Simulation summary

[r2SCAN] Zn₂NiLi₆Si₃ (space group Imm2, orthorhombic): unit cell volume (24 atoms) = 313.2 Å³
[BLYP+D3(BJ)] Mg₄TeSe₃ (space group Pm-3m, cubic): unit cell volume = 170.2 Å³, number of formula units Z = 1